MgZn7O8 (space group Cm), Al on Mg's site, in the growth that favours it most
functional: r2SCAN with HSE06 band edges
remark: further charges may be stable
formation energy with Fermi level at valence band top (charge +1): -2.52 eV
formation energy with Fermi level at valence band top (charge 0): 0.25 eV

Ca2 Na3 S6 Sb1 (space group C2/m, monoclinic)
functional: DFT-r2SCAN
electron density of states mass: 0.69 m_e
effective density of conduction states at 300 K: 1.4e+19 per cm³
distance to the next conduction band: 2.85 eV
hole mass: 2.1 m_e
hole density of states mass: 6.1 m_e
effective density of valence states at 300 K: 3.8e+20 per cm³

Sr3TiO5 (space group P4/ncc), (101) surface
functional: DFT-r2SCAN
remark: on (101), C next to Sr, H to O and Sr
barrier to splitting gaseous CH4 in r2SCAN: 0.61 eV
barrier to splitting adsorbed CH4 in r2SCAN: 0.84 eV
transition-state energy for splitting CH4 in r2SCAN: 0.61 eV

Ag1 Ba1 F5 (space group P1̄, triclinic)
functional: r2SCAN shifted to the HSE06 gap
refractive index at long wavelengths: 1.74
electronic permittivity: 3.01
refractive index at 589 nm: 1.79
birefringence at long wavelengths: 0.332
birefringence at 589 nm: 0.392
Abbe number: 14

I1 La1 O4 Sb2 (space group P4/mmm, tetragonal)
functional: DFT-PBEsol
mean electron mass: 0.18 electron masses

tungsten dioxydifluoride (space group Cc, monoclinic)
functional: r2SCAN+rVV10
electron mass within layers: 0.59 m_e
electron density of states mass: 3.3 m_e
effective density of conduction states at 300 K: 1.5e+20 per cm³
distance to the next conduction band: 0.57 eV
hole mass: 1.7 m_e
hole mass within layers: 1.2 m_e

Ag1 P1 Si1 (space group R3m, rhombohedral)
functional: DFT-HSE06
calculated least direct gap: 1.72 eV
calculated band gap with spin-orbit coupling: 1.36 eV

LaAu2Al2 (space group P4/nmm)
functional: DFT-r2SCAN
bulk modulus: 103 GPa

F2 O2 Ru1 (space group P4₁2₁2, tetragonal)
functional: DFT-r2SCAN
net moment: 0.0 μB per atom

marcasite manganese diantimonide, double counting: fixed, bands: pbesol, kelvin: 600
functional: PBEsol+DMFT at 600 K with a fixed double counting
magnetic ions' share of the states at the poorer edge of the gap by DMFT, taken as 0 if there is no gap or a wide band sets it: 0.00 %
mean lasting moment of the Mn atoms by DMFT: 2.11 μB

ScHfPd2 (space group Fm-3m)
functional: DFT-r2SCAN
net moment: 0.0 μB per atom

O4 Pa1 U1 (space group P4/mmm, tetragonal)
functional: DFT-HSE06
sizes of the largest moments within atomic spheres (U): 1.87 μB
sizes of the largest moments within atomic spheres (Pa): 0.66 μB

Ca1 N1 P1 Sr2 (space group P4/mmm, tetragonal), electrons
functional: HSE06+SOC
Seebeck coefficient at 300 K (doping 1e+18 per cm³): -315 μV/K
Seebeck coefficient at 300 K (doping 1e+19 per cm³): -138 μV/K
Seebeck coefficient at 300 K (doping 1e+20 per cm³): -42 μV/K

Ba4Zn2Al3 (space group C2/m)
functional: DFT-r2SCAN
resistivity times mean free path along worst axis: 52.1 ×10⁻¹⁶ Ω m²

Bi7 F11 O5 (space group C2, monoclinic), electrons
functional: r2SCAN+SOC
Seebeck coefficient at 900 K (doping 1e+18 per cm³): -743 μV/K
Seebeck coefficient at 900 K (doping 1e+19 per cm³): -544 μV/K
Seebeck coefficient at 900 K (doping 1e+20 per cm³): -347 μV/K
Seebeck coefficient at 900 K (doping 1e+21 per cm³): -155 μV/K

Fe4 Mn1 V5 (space group P4/mmm, tetragonal)
functional: MGGAC
remark: doubtful
net moment: 0.3 μB per atom

HoAgPb (space group P63mc), (10-10) surface, ending in half a plane of Ho over AgPb
functional: DFT-r2SCAN
outer atoms move out from slab middle (Ho): -0.61 Å

Cu1 Fe1 Hf2 (space group Fm3̄m, cubic), neutral copper vacancy (VCu), 32-atom supercell, elemental reference states
functional: DFT-PBEsol
defect formation energy: 0.8 eV

ytterbium dibromide(010) slab (space group Pnnm, orthorhombic), 10.2 Å thick film
functional: DFT-HSE06
mean distance to the nearest neighbour: 2.830 Å
distance between the film's outermost nuclei: 9.506 Å
shortest distance between two atoms: 2.791 Å

sodium metagallate (space group I4̄2d, tetragonal)
functional: DFT-r2SCAN
lowest optical phonon at the zone centre (negative if imaginary): 144.5 cm⁻¹
mean electronic relative permittivity: 2.947
long-wavelength refractive index (mean over directions): 1.717
birefringence (extraordinary less ordinary index): 0.020

Cl6 Pb1 Tl1 U1 (space group P3̄1c, trigonal)
functional: r2SCAN+U
energy of formation: -1.7 eV per atom

Cr1 Cs2 O12 Pu3 (space group R3̄m, rhombohedral)
functional: DFT-r2SCAN
effective density of valence states at 300 K: 1.3e+20 per cm³
distance to the next valence band of its spin: 0.05 eV
distance to the valence top of the other spin: 0.82 eV

Cd2 Cu1 In1 S4(110) slab (space group I4̄2m, tetragonal), top layer CuInS₂, then S, from the bulk band edges
functional: DFT-HSE06
surface electron affinity: 4.5 eV

LaMo3(BO3)4 (space group R32)
functional: r2SCAN+U
energy above hull: 27 meV/atom
density: 4.86 g/cm³

F7 K3 Mn2 (space group I4/mmm, tetragonal)
functional: DFT-HSE06
calculated least direct gap: 5.03 eV

Gd(OH)2Cl (space group Pnma)
functional: r2SCAN+rVV10
effective density of valence states at 300 K: 7.8e+19 per cm³
distance to the next valence band of its spin: 0.01 eV
distance to the valence top of the other spin: 0.01 eV

Au5 Si2 Sr1 (space group Immm, orthorhombic)
functional: DFT-r2SCAN
unscreened plasma energy of free electrons: 4.94 eV
least unscreened plasma energy over polarisations: 4.78 eV
lowest plasmon: 11.94 eV
plasmonic quality −ε1/ε2 at 633 nm: 0.32
sunlight absorbed by an opaque piece: 39 %
daylight through a 10 nm film: 31 %

Bi2 F4 O1 (space group C2/c, monoclinic), electrons
functional: HSE06+SOC
Seebeck coefficient at 900 K (doping 1e+18 per cm³): -740 μV/K
Seebeck coefficient at 900 K (doping 1e+19 per cm³): -542 μV/K
Seebeck coefficient at 900 K (doping 1e+20 per cm³): -344 μV/K
Seebeck coefficient at 900 K (doping 1e+21 per cm³): -152 μV/K

H8 Si1 (space group I4̄m2, tetragonal), under 1 GPa
functional: GW (G0W0 from HSE06)
calculated band gap: 11.0 eV

Al3 C3 Y1 (space group P6₃/mmc, hexagonal)
functional: DFT-r2SCAN
gap slope with pressure: -9.1 meV/GPa
calculated gap slope with log volume: 1.53 eV
calculated least direct gap slope with log volume: 1.70 eV
hydrostatic bulk modulus: 167 GPa

Sr5P9 (space group Fdd2)
functional: DFT-r2SCAN
states at the Fermi level: 0.24 per eV per atom

Ge1 O5 Sc2 (space group C2/c, monoclinic)
functional: DFT-HSE06
calculated band gap: 6.2 eV